First-principles data

At the r²SCAN level, monoclinic Rh3YP2 (C2/m) shows an unscreened intraband plasma energy of 2.26 eV, a minimum unscreened plasma energy over polarizations of 1.22 eV, a lowest bulk plasmon energy of 19.45 eV, a solar absorptance αs (opaque) of 48 %, a visible light transmittance of a 10 nm film of 22 % and a width of the hyperbolic frequency range of 0.00 eV. At the r²SCAN level, rhombohedral Tl2Li5 (R-3m) shows an orbital-resolved DOS at EF for Tl 6s (eV⁻¹ per Tl atom) of 0.044 and an orbital-resolved DOS at EF for Tl 6p (eV⁻¹ per Tl atom) of 0.92. According to r²SCAN, orthorhombic Au4AgGe (Amm2) has an interband imaginary permittivity ε″ at 0.5 eV of 87, an interband imaginary permittivity ε″ at 0.75 eV of 90, an interband imaginary permittivity ε″ at 1 eV of 55, an interband imaginary permittivity ε″ at 1.25 eV of 31, an interband imaginary permittivity ε″ at 1.5 eV of 24 and an interband imaginary permittivity ε″ at 2 eV of 15. According to r²SCAN, orthorhombic BiLaF6 (Amm2) has a mean net atomic charge of La from Bader analysis of 2.40 e, a mean net atomic charge of Bi from Bader analysis of 2.30 e and a mean net atomic charge of F from Bader analysis of -0.78 e. At the r²SCAN level, CuPS (Pbcn) shows a volumetric mass density of 4.06 g/cc, a formation energy ΔEcp relative to the most competing phases of 4 meV per atom and a cohesive energy Ec of 3.71 eV atom⁻¹. According to r²SCAN, trigonal Cu2GdLiSb2 (P-3m1) has a B0 of 72 GPa. According to r²SCAN, hexagonal ZnCo5 (P-62m) has an orbital-resolved DOS at EF for Co 3d (eV⁻¹ per Co atom) of 0.60 and an orbital-resolved DOS at EF for Zn 3d (eV⁻¹ per Zn atom) of 0.022. At the r²SCAN level, orthorhombic IrNiYb (Imma) shows a nearest-neighbour Ni–Ni distance of 2.51 angstrom, a minimum Ni–Ir interatomic distance of 2.57 angstrom and a minimum Yb–Ir interatomic distance of 2.98 angstrom. According to r²SCAN, Y4Au3Si (Pmm2) has a G of 28.5 GPa, an elastic modulus (E) of 77.2 GPa, a Poisson's ratio ν of 0.35, a volumetric mass density of 8.55 g/cc, a bulk modulus of elasticity of 86.8 GPa and a universal anisotropy factor AU of 2.1. According to PET-MAD-S 1.6 (machine-learned potential), monoclinic Al2Mg2CaN4 (Cm) has a Hill shear modulus of 78.56 GPa, a VRH Young's modulus of 196.6 GPa, a Voigt-Reuss-Hill Poisson ratio ν_VRH of 0.251, an isotropic aggregate VP of 8.785 km/s, a transverse sound velocity vt of the polycrystalline aggregate of 5.064 km/s and a Debye temperature from elastic constants of 731.9 K. According to r2SCAN+U, CuV2O6 (P-1) has a B0 of 39 GPa. According to r²SCAN, trigonal Hf6O (P-31m) has a G of 78.7 GPa, an elastic modulus (E) of 198 GPa, a Poisson's ratio ν of 0.26, a volumetric mass density of 13.3 g/cc, a bulk modulus of elasticity of 136 GPa and a universal anisotropy factor AU of 0.14. According to r²SCAN, triclinic AlInBeTe3Se (P1) has an average volume per atom of 29 Å^3/atom. At the r2SCAN+rVV10 with HSE06 band edges level, a native S interstitial (S(i)) in alpha-stannous sulfide (optimal growth conditions for forming the defect) (remark: further charges may be stable) shows a formation energy in the 0 charge state with the Fermi level at the valence band maximum of 2.20 eV, a formation energy in the -1 charge state with the Fermi level at the valence band maximum of 3.49 eV and a formation energy in the -2 charge state with the Fermi level at the valence band maximum of 4.26 eV. At the r²SCAN level, Li2ZnRhF8 (Cmmm) shows a mean atoms-in-molecules (AIM) basin volume for Li of 3.0 Å3, a mean atoms-in-molecules (AIM) basin volume for Zn of 9.1 Å3, a mean atoms-in-molecules (AIM) basin volume for Rh of 10.4 Å3 and a mean atoms-in-molecules (AIM) basin volume for F of 13.4 Å3. According to r2SCAN with HSE06 band edges, F replacing S (F(S)) in orthorhombic Cu3PSe2S2 (Pmn21) (optimal growth conditions for forming the defect) has a formation energy in the -1 charge state with the Fermi level at the valence band maximum of 2.15 eV. At the dielectric-dependent PBE0 level, amorphous Sc0.7Si0.3O1.65 on InGaAs2 (remark: a learned potential made the glass; this method failed its lab check) shows a theoretical electronic band gap of the insulating layer of 6.840 eV. According to r2SCAN+rVV10, Sr3SnS4 (Pmmm) has a b-axis hole effective mass of 0.16 m_0, a hole effective mass along c of 0.83 m_0 and an a-axis hole mass mh,a of 1.4 m_0. At the r2SCAN+rVV10 level, trigonal Pu2H2I3Br (P3m1) shows a mean atoms-in-molecules (AIM) basin volume for Pu of 20.1 Å3, a mean atoms-in-molecules (AIM) basin volume for H of 7.7 Å3, a mean atoms-in-molecules (AIM) basin volume for I of 40.9 Å3 and a mean atoms-in-molecules (AIM) basin volume for Br of 34.5 Å3. According to r2SCAN with HSE06 band edges, Co replacing Y (Co(Y)) in cubic diyttrium tricarbonate (I213) (optimal growth conditions for forming the defect) (remark: further charges may be stable) has a formation energy in the -2 charge state with the Fermi level at the valence band maximum of 10.74 eV. At the HSE level, orthorhombic CuGdBaSe3 (Cmcm) shows a theoretical Eg (direct) of 2.07 eV. According to r²SCAN, orthorhombic NiWB2 (Pnma) has a B0 of 326 GPa. According to r²SCAN, BZT (barium zinc tantalum oxide) has a G of 74 GPa and an elastic modulus (E) of 190 GPa. At the r²SCAN level, Al6Am4PoO12 (I-43m) shows an O-site field-gradient asymmetry parameter of 0.28, a magnitude of e²qQ/h at the O site of 1.47 MHz and a position of the highest-frequency peak in the oxygen NQR spectrum of 0.433 MHz.